compound; symmetry; theory; result
orthorhombic PbSn₃O; Cmcm, No. 63; PBEsol; "unit-cell volume 459.2 Å³; number of atoms in the cell 20"
hexagonal Cu₂Ni₇; P6̄2m, No. 189; MACE-MPA-0 (machine-learned potential); "volume of the unit cell 100.2 Å³; number of formula units Z 1; volume per atom 11.13 Å³"